Computed values

bismuth aluminum chromium oxide Bi2AlCrO6 (R3, no. 146) by r2SCAN+U => conduction-band effective mass parallel to the ab plane 0.49 m_e, conduction-band effective mass along c 0.44 m_e
niggliite (PtSn), +0.75% (0001) biaxial strain by PET-OMat-S (machine-learned potential) => lowest zone-center optical phonon frequency (negative if imaginary) 72.58 cm^-1
magnesium gold oxide MgAu2O4 (I41/a, no. 88) by PBEsol => lowest zone-center optical phonon frequency (negative if imaginary) -58.93 cm^-1, orientationally averaged electronic relative permittivity ε_r,∞ 7.386, long-wavelength index of refraction (isotropic average) 2.718
sodium copper oxide NaCuO (I4/mmm, no. 139) by r2SCAN => frequency of the highest phonon mode 657 cm^-1, highest zone-centre LO frequency 645 cm^-1, phonon band center 270 cm^-1, first-moment Debye temperature 517 K, width of the largest phonon bandgap 148 cm^-1, vibrational zero-point energy 50.1 meV atom⁻¹
Zn(HF)2(AsF6)2 (P-1, no. 2) by r2SCAN+rVV10 => H–F nearest-neighbor distance 0.97 Å, As–F nearest-neighbor distance 1.69 Å, Zn–F nearest-neighbor distance 2.00 Å
Ac(BH4)3 (Fm-3c) by r2SCAN shifted to the HSE06 gap => direct absorption onset at α = 10 μm⁻¹ 6.89 eV, α_direct at λ = 589 nm 0.00 per μm, η_max of an ideal 0.5 μm thick solar cell (direct transitions only) 0.0 %
Hf0.9Tb0.1O1.95 on a tungsten diselenide monolayer substrate by dielectric-dependent PBE0 (remark: a learned potential made the glass; this method failed its lab check; 4f levels left out) => computed insulator band gap 5.990 eV
Hf-Pt-Bi compound Hf6PtBi (Pm-3, no. 200), neutral Pt vacancy, 32-atom cell, μ_i = μ_i(pure element) by r2SCAN => defect formation energy 5.58 eV